Simulation summary

- tetragonal MnMgSi [#129]: r²SCAN strain at the best match to Fe(001) that keeps its symmetry 2.6 %, smallest cell that fits Fe(001) within 2% 140 Å², strain at the best simple match to Fe(001) that keeps its symmetry 2.6 %, strain at the best simple match to Fe(001) 2.6 %